First-principles data

TmAl3(BO3)4 [R32, #155] by r²SCAN => u_rms of O along c at 298 K 0.079 Å, u_rms of O perpendicular to c at 298 K 0.067 Å
CsRbP2F8 [C2] by SevenNet-l3i5+D3(BJ) (machine-learned potential) => lowest optical-branch frequency at the BZ center (negative for an imaginary mode) 39.67 cm^-1
IrPtZnGa [Pmmm, #47] by r²SCAN => unscreened plasma frequency 5.65 eV, r.m.s. Fermi speed 8.19 ×10⁵ m/s, figure of merit ρ_0λ 13.6 ×10⁻¹⁶ Ω m², minimum unscreened plasma frequency 4.43 eV, highest plasma frequency ω_p in any direction 6.84 eV, product of bulk resistivity and mean free path (ρ_0λ) along the optimal axis 8.95 ×10⁻¹⁶ Ω m²
HfGeF6 [Fm-3m, #225] by r²SCAN => calculated energy gap 5.26 eV
Y2ScInN4 [Cmmm, #65] by PET-MAD-S 1.6 (machine-learned potential) => lowest optical-branch frequency at the BZ center (negative for an imaginary mode) 90.17 cm^-1
CaCu3Ga2 [P6/mmm, #191] by r²SCAN => ρλ along the worst axis 14.0 ×10⁻¹⁶ Ω m²
TiTaFeCoAs2 [P21/m], (100) surface by r²SCAN => surface energy 1.46 J m-2
SrAgPdSi2 [I-4m2, #119] by r2SCAN+SOC => D(E) averaged from about 0.2 eV below to about 0.2 eV above E_F 0.402 states/eV per atom
Cu2CdSiTe2Se2 [C2], temperature: 300, bands: hse06, carriers: holes, doping: 19 by perturbation theory (r2SCAN) => high-frequency dielectric constant ε_∞ used in the AMSET calculation 9.7
Ni2SiO4 [Fd-3m] by SevenNet-0 (machine-learned potential) => lowest optical-branch frequency at the BZ center (negative for an imaginary mode) 116.8 cm^-1
CsRbCd2SbAs [P1, #1] by HSE => calculated energy gap 0.49 eV
SnSiTe3 [C2/m, #12] by r2SCAN+rVV10 => E_f -0.10 eV per atom